formula; symmetry; method; crystallographic density D_x [g/cm^3]; decomposition energy ΔE_d (compound minus competing phases) [meV atom⁻¹]; atomization energy per atom [eV atom⁻¹]
HgIn2Se3; C2/m, #12; r²SCAN+rVV10; 5.90; 55; 2.85